Crystal & Symmetry & Case & Functional & Remark & Result \\
\hline
Ba₂AgAl₄Ge₃ & P-4m2, tetragonal & - & r2SCAN meta-GGA & - & formation energy -0.35 eV/atom \\
Ca₃Rh₃Ge₈ & C2/m, monoclinic & - & r2SCAN meta-GGA & - & states at the Fermi level per eV per atom of its element (Ca 3d) 0.22; states at the Fermi level per eV per atom of its element (Rh 4d) 0.44; states at the Fermi level per eV per atom of its element (Ge 4s) 0.072; states at the Fermi level per eV per atom of its element (Ge 4p) 0.30 \\
Ba₃Mg₂Au₄ & C2/m, monoclinic & - & r2SCAN meta-GGA & - & states at the Fermi level per eV per atom of its element (Ba 5d) 0.96; states at the Fermi level per eV per atom of its element (Au 5d) 0.050 \\
ScSi₂TaO₈ & I-4, tetragonal & neutral Si vacancy defect (VSi) (site 1 of 2), 48-atom supercell & TASK & - & net spin moment of the cell 4.001 μB; largest spin moment on one atom 0.741 μB \\
Hf₇Mo & I4/mmm, tetragonal & - & vdW-DF-C09 & - & density of states within about 0.2 eV of the Fermi level 1.474 states/eV per atom \\
SrNb₂O₃(PO₄)₂ & R-3c, rhombohedral & - & HSE06 hybrid DFT & - & formation energy -2.72 eV/atom \\
Pt₇Au & Fm-3m, cubic & - & r2SCAN meta-GGA & - & lowest optical phonon at the zone centre (negative if imaginary) 78.95 cm⁻¹ \\
CePuCl6 & P-6 & - & r²SCAN+U & - & energy above hull 1 meV/atom; density 4.77 g/cm³ \\
CaAg(SO4)2 & P-1 & - & r2SCAN meta-GGA & - & nearest neighbours (S–O) 1.46 Å; nearest neighbours (Ag–O) 2.14 Å; nearest neighbours (Ca–O) 2.36 Å \\
ZnAl₄As₄Se & R3m, rhombohedral & - & r2SCAN meta-GGA & - & distance to the next valence band 0.00 eV \\
Ba4In2Te2S5 & P4/mbm & - & HSE06 hybrid DFT & - & electronic permittivity 5.68; refractive index 2.38; birefringence 0.102; reflectance below the gap 0.167; electronic polarisability 56.2 Å³ per formula unit \\
CaMn₂Bi₂ & P-3m1, trigonal & - & r²SCAN+rVV10 & - & nearest neighbours (Mn–Bi) 2.79 Å; nearest neighbours (Ca–Bi) 3.25 Å \\
Ag₂TiF₆ & P4₂/mnm, tetragonal & - & HSE06 hybrid DFT & - & computed band gap 4.22 eV \\
wurtzite-derived Mg₂SbN₃ & Cmc2₁, orthorhombic & -1.6% [001] uniaxial strain & PET-OMat-S (machine-learned potential) & - & volume 13.8 Å³/atom \\
melt-quenched amorphous O-Al (40 at.% Al, balance O) & - & Pt incorporated on the Al site (PtAl) & HSE06 hybrid DFT & this method missed its lab check; a learned potential made the glass & standard deviation over sites of the vertical level above valence band (charge +1 to 0) 1.13 eV; standard deviation over sites of the vertical level above valence band (charge 0 to +1) 0.27 eV; standard deviation over sites of the vertical level above valence band (charge 0 to -1) 0.43 eV; standard deviation over sites of the vertical level above valence band (charge -1 to 0) 0.43 eV; standard deviation over sites of the vertical level above valence band (charge -2 to -1) 0.49 eV; standard deviation over sites of the vertical level above valence band (charge -3 to -2) 0.55 eV \\
Sr₂CoWO₆ & C2/m, monoclinic & - & r²SCAN+U & - & net magnetic moment 0.00 μB/atom \\
Bi₄V₂O₁₁ & P2₁, monoclinic & - & r2SCAN meta-GGA & - & nearest neighbours (V–O) 1.68 Å; nearest neighbours (Bi–O) 2.09 Å \\
ordered Hf₀.₂₅Zr₀.₇₅O₂ & P1, triclinic & H interstitial (Hᵢ) & HSE06 hybrid DFT & - & transition level above valence band (+1/-1) 4.00 eV; transition level below conduction band (+1/-1) 1.56 eV \\
SrPdP & P6₃/mmc, hexagonal & - & r²SCAN+SOC & - & computed band gap 0.00 eV \\
SrPd₂InSi & P4/nmm, tetragonal & - & r2SCAN meta-GGA & - & states at the Fermi level 0.55 per eV per atom \\
Ag₂Zn₃Tl₃ & R32, rhombohedral & - & PET-OMat-S (machine-learned potential) & - & volume 22.1 Å³/atom \\
ThFe₂B₂ & P6₂22, hexagonal & - & r2SCAN meta-GGA & - & net magnetic moment 0.00 μB/atom \\
orthorhombic LaScO₃(100)/body-centered cubic Mo(110) interface & - & - & r²SCAN+rVV10 & this method missed its lab check & static permittivity of the film along the normal 27.9 \\
AgCuTiTe₃ & C2/m, monoclinic & - & Boltzmann equation in r²SCAN & - & share of the lattice thermal conductivity that is tunnelling between modes at 300 K by the Boltzmann equation in r2SCAN 6.00 %; ratio of the lattice thermal conductivity in r2SCAN at 300 K in the best direction to that in the worst 1.96; lattice thermal conductivity in r2SCAN at 300 K in the worst direction 1.00 W/(m K); mean width of the phonons, as a share of their frequency, in r2SCAN at 300 K 3.0 %; mean lattice thermal conductivity at 300 K by the Boltzmann equation in r2SCAN 1.49 W/(m K) \\
YGa & Cmcm, orthorhombic & - & r2SCAN meta-GGA & - & shear modulus 49 GPa; Young's modulus 121 GPa \\
Ga₂ThCl₆ & P2₁/c, monoclinic & - & r²SCAN+rVV10 & - & mean Bader charge (Ga) 0.77 e; mean Bader charge (Th) 2.60 e; mean Bader charge (Cl) -0.69 e \\
SiTeS & P2₁/c, monoclinic & mobile electrons & HSE06+SOC & - & Seebeck coefficient at 900 K (doping 1e+18 per cm³) -706 μV/K; Seebeck coefficient at 900 K (doping 1e+19 per cm³) -508 μV/K; Seebeck coefficient at 900 K (doping 1e+20 per cm³) -311 μV/K; Seebeck coefficient at 900 K (doping 1e+21 per cm³) -128 μV/K \\
Sc₂MgIn₃ & Cmmm, orthorhombic & - & r2SCAN meta-GGA & - & field gradient Vzz (Sc) 0.38 ×10²¹ V/m²; field gradient's asymmetry (Sc) 0.19; quadrupole coupling size (Sc) 2.03 MHz; highest NQR line (Sc) 0.433 MHz; field gradient Vzz (Mg) 1.05 ×10²¹ V/m²; field gradient's asymmetry (Mg) 0.82 \\
CoZnSb₆ & C2/m, monoclinic & - & r²SCAN+rVV10 & - & volume 25.4 Å³/atom \\
BaAg₅ & P6/mmm, hexagonal & - & r2SCAN meta-GGA & - & interband ε2 (3 eV) 2.5; interband ε2 (5 eV) 4.9 \\
ScPtCu₄ & F-43m, cubic & - & r2SCAN meta-GGA & - & shear modulus 58.4 GPa; Young's modulus 156 GPa; Poisson ratio 0.34; density 10.3 g/cm³; hydrostatic bulk modulus 162 GPa; universal anisotropy index 0.02 \\
Fr3Sb2Br9 & P-3m1 & - & r²SCAN+rVV10 & - & volume 37.4 Å³/atom \\